Computed values

- ordered In0.75Al0.25Sb (P-43m, no. 215): a photovoltaic cell's simulation (drift-diffusion, with HSE06's gap and AMSET on r2SCAN's bands) laser power converter efficiency at a wavelength of 520 nm 10.6 %, FF under 520 nm laser irradiation 68 %, short-circuit current per unit incident power under 520 nm laser illumination 419 mA/W, open-circuit photovoltage under laser excitation at 520 nm 0.37 V